Calculated properties

With r2SCAN+D3(BJ), we obtain for LaBr2 in R3m (+2.4% biaxial strain in the (0001) plane) (remark: doubtful: the average over energy may be far from the value at the Fermi level itself, and can even change the other way) a density of states within about 0.2 eV of the Fermi energy of 1.534 states/eV per atom.